formula, symmetry, case, method, remark, result
Co6SiGe, No. 225, -, PBEsol+DMFT, -, Sommerfeld coefficient γ 79.552 mJ/(mol K²)
AgAu4Ga, No. 74, -, r²SCAN, -, distance to the convex hull 48 meV atom⁻¹; cohesive energy E_c 3.30 eV atom⁻¹; Fermi-level density of states 0.29 per eV per atom; unrenormalized Sommerfeld coefficient γ_0 4.14 mJ/(mol K²); crystallographic density D_x 15.21 g/cc; ΔH_f (incl. SOC) -0.067 eV atom⁻¹
SrCuAgSb2, No. 119, -, r²SCAN+rVV10, -, distance to the convex hull 103 meV atom⁻¹; cohesive energy E_c 3.39 eV atom⁻¹; Fermi-level density of states 0.38 per eV per atom; unrenormalized Sommerfeld coefficient γ_0 4.50 mJ/(mol K²); crystallographic density D_x 6.80 g/cc; ΔH_f (incl. SOC) -0.418 eV atom⁻¹
Ti2CrIr2CuGa2, P-4m2, +1% uniaxial strain along [100], PBEsol+DMFT, -, Sommerfeld coefficient γ 42.712 mJ/(mol K²)
Pd4Ag5(001) surface, No. 139, t_film = 4.0 Å, PBEsol+DMFT, -, Sommerfeld coefficient γ 5.787 mJ/(mol K²)
SrSnTe2, No. 166, -, r²SCAN+rVV10, -, S_vib at 50 K 40.0 J/(mol K); S_vib at 100 K 92.8 J/(mol K); S_vib at 200 K 156.8 J/(mol K); S_vib at 298 K 195.6 J/(mol K); S_vib at 600 K 264.8 J/(mol K); S_vib at 1000 K 315.6 J/(mol K)
Rb2GdF6, No. 189, -, r²SCAN, -, distance to the convex hull 55 meV atom⁻¹; cohesive energy E_c 4.46 eV atom⁻¹; Fermi-level density of states 1.00 per eV per atom; unrenormalized Sommerfeld coefficient γ_0 21.33 mJ/(mol K²); crystallographic density D_x 4.86 g/cc
ZnIn2Se2S2, No. 5, -, r²SCAN+rVV10, -, S_vib at 50 K 36.4 J/(mol K); S_vib at 100 K 93.8 J/(mol K); S_vib at 200 K 184.8 J/(mol K); S_vib at 298 K 247.8 J/(mol K); S_vib at 600 K 365.4 J/(mol K); S_vib at 1000 K 453.6 J/(mol K)
IrInGa, P-62m, -, r²SCAN, -, distance to the convex hull 79 meV atom⁻¹; cohesive energy E_c 4.45 eV atom⁻¹; Fermi-level density of states 0.36 per eV per atom; unrenormalized Sommerfeld coefficient γ_0 2.55 mJ/(mol K²); crystallographic density D_x 12.11 g/cc; ΔH_f (incl. SOC) -0.310 eV atom⁻¹
Sc3CoAl3Ge2, P-62m, -, PBEsol+DMFT, -, Sommerfeld coefficient γ 7.506 mJ/(mol K²)
EuNiSi2, No. 63, -, r²SCAN, -, distance to the convex hull 0.0 meV atom⁻¹; cohesive energy E_c 4.74 eV atom⁻¹; Fermi-level density of states 0.58 per eV per atom; unrenormalized Sommerfeld coefficient γ_0 5.44 mJ/(mol K²); crystallographic density D_x 6.47 g/cc
Y3AgAl3, No. 12, -, r²SCAN, -, distance to the convex hull 20 meV atom⁻¹; cohesive energy E_c 4.17 eV atom⁻¹; Fermi-level density of states 0.60 per eV per atom; unrenormalized Sommerfeld coefficient γ_0 9.80 mJ/(mol K²); crystallographic density D_x 4.55 g/cc
MoVS3Se, Pm, on the lattice of HfVS3Se, PBEsol+DMFT, -, Sommerfeld coefficient γ 13.644 mJ/(mol K²)
VCo2Ni2, No. 12, -, r²SCAN, -, distance to the convex hull 81 meV atom⁻¹; cohesive energy E_c 4.75 eV atom⁻¹; Fermi-level density of states 0.95 per eV per atom; unrenormalized Sommerfeld coefficient γ_0 11.20 mJ/(mol K²); crystallographic density D_x 8.62 g/cc
La6P2N, No. 14, -, r²SCAN+rVV10, -, distance to the convex hull 44 meV atom⁻¹; cohesive energy E_c 5.27 eV atom⁻¹; Fermi-level density of states 0.72 per eV per atom; unrenormalized Sommerfeld coefficient γ_0 15.30 mJ/(mol K²); crystallographic density D_x 6.12 g/cc
Ag3(SO4)F, No. 215, -, r²SCAN, -, constant-volume heat capacity at 50 K 74.7 J/(mol K); constant-volume heat capacity at 100 K 117.0 J/(mol K); constant-volume heat capacity at 200 K 153.9 J/(mol K); constant-volume heat capacity at 298 K 174.6 J/(mol K); constant-volume heat capacity at 600 K 205.2 J/(mol K); constant-volume heat capacity at 1000 K 216.0 J/(mol K)
Cu6Sn5 with Pd on 1 of 12 Cu sites and Zn on 4 of 10 Sn sites, -, -, r²SCAN, -, relative volume change upon formation from the pure elements -0.915 %; heat of formation -0.0550 eV/atom; energy above the convex hull of competing phases 0.060 eV/atom
Hf0.58Y0.33Si0.09O1.289N0.364 glass, -, -, r²SCAN+rVV10, a learned potential made the glass, vibrational entropy at room temperature 2.45 k_B per atom; vibrational zero-point energy 68.1 meV atom⁻¹
Fr2VCl6, I4/mmm, -, r²SCAN+U+rVV10, -, constant-volume heat capacity at 50 K 93.6 J/(mol K); constant-volume heat capacity at 100 K 153.9 J/(mol K); constant-volume heat capacity at 200 K 198.9 J/(mol K); constant-volume heat capacity at 298 K 211.5 J/(mol K); constant-volume heat capacity at 600 K 221.4 J/(mol K); constant-volume heat capacity at 1000 K 223.2 J/(mol K)
Ti3Ru2OsP3, No. 38, -, "r²SCAN+rVV10, harmonic", -, "upper bound over lower bound of the lowest forbidden phonon frequency range (DFT-r2SCAN, 1 if there is none) 1.09; r2SCAN ZPE 43.6 meV atom⁻¹; harmonic vibrational entropy at 298 K from r2SCAN 240.3 J/(mol K)"
Ag3Ga6Al, No. 164, -, r²SCAN, -, distance to the convex hull 85 meV atom⁻¹; cohesive energy E_c 2.86 eV atom⁻¹; Fermi-level density of states 0.27 per eV per atom; unrenormalized Sommerfeld coefficient γ_0 6.4 mJ/(mol K²); crystallographic density D_x 7.46 g/cc
LaTiAlGe2, No. 119, -, PBEsol+DMFT, -, Sommerfeld coefficient γ 9.520 mJ/(mol K²)
Ti6AuBi, No. 200, -, r²SCAN, -, distance to the convex hull 16 meV atom⁻¹; cohesive energy E_c 4.50 eV atom⁻¹; Fermi-level density of states 0.72 per eV per atom; unrenormalized Sommerfeld coefficient γ_0 13.60 mJ/(mol K²); crystallographic density D_x 8.22 g/cc; ΔH_f (incl. SOC) -0.274 eV atom⁻¹
NiSb2(001) surface, No. 205, t_film = 6.2 Å, PBEsol+DMFT, -, Sommerfeld coefficient γ 2.673 mJ/(mol K²)
Ca2Ni2Sn, No. 15, -, r²SCAN, -, distance to the convex hull 93 meV atom⁻¹; cohesive energy E_c 3.71 eV atom⁻¹; Fermi-level density of states 0.73 per eV per atom; unrenormalized Sommerfeld coefficient γ_0 8.60 mJ/(mol K²); crystallographic density D_x 5.08 g/cc; ΔH_f (incl. SOC) -0.367 eV atom⁻¹
RhPdCuZn, No. 216, -, r²SCAN, -, distance to the convex hull 72 meV atom⁻¹; cohesive energy E_c 3.98 eV atom⁻¹; Fermi-level density of states 0.86 per eV per atom; unrenormalized Sommerfeld coefficient γ_0 8.08 mJ/(mol K²); crystallographic density D_x 10.58 g/cc
NiIr6Ga5, No. 71, -, r²SCAN, -, distance to the convex hull 0.0 meV atom⁻¹; cohesive energy E_c 5.51 eV atom⁻¹; Fermi-level density of states 0.31 per eV per atom; unrenormalized Sommerfeld coefficient γ_0 8.8 mJ/(mol K²); crystallographic density D_x 15.87 g/cc; ΔH_f (incl. SOC) -0.357 eV atom⁻¹
K7NaSe4, No. 215, -, PBEsol, -, average ε_∞ 3.444; coefficient of linear expansion at room temperature averaged over the three principal axes 28.73 ppm/°C; Grüneisen γ(300 K) 1.373; constant-pressure heat capacity at room temperature 302.9 J/(mol K); entropy (298.15 K) 527.2 J/(mol K); long-wavelength index of refraction (isotropic average) 1.856
Y2Fe14Ga3C2, No. 12, -, r²SCAN, -, distance to the convex hull 88 meV atom⁻¹; cohesive energy E_c 4.74 eV atom⁻¹; Fermi-level density of states 0.51 per eV per atom; unrenormalized Sommerfeld coefficient γ_0 25.4 mJ/(mol K²); crystallographic density D_x 7.17 g/cc
Zr4Zn3, No. 139, -, r²SCAN, -, distance to the convex hull 97 meV atom⁻¹; cohesive energy E_c 4.06 eV atom⁻¹; Fermi-level density of states 0.74 per eV per atom; unrenormalized Sommerfeld coefficient γ_0 12.25 mJ/(mol K²); crystallographic density D_x 6.87 g/cc
Y2Ge2Bi, No. 127, -, r²SCAN, -, distance to the convex hull 133 meV atom⁻¹; cohesive energy E_c 4.39 eV atom⁻¹; Fermi-level density of states 0.48 per eV per atom; unrenormalized Sommerfeld coefficient γ_0 5.65 mJ/(mol K²); crystallographic density D_x 7.28 g/cc; ΔH_f (incl. SOC) -0.714 eV atom⁻¹
FePO4-II, -, -, r²SCAN+U, -, constant-volume heat capacity at 50 K 9.0 J/(mol K); constant-volume heat capacity at 100 K 34.2 J/(mol K); constant-volume heat capacity at 200 K 73.2 J/(mol K); constant-volume heat capacity at 298 K 97.2 J/(mol K); constant-volume heat capacity at 600 K 129.6 J/(mol K); constant-volume heat capacity at 1000 K 141.6 J/(mol K)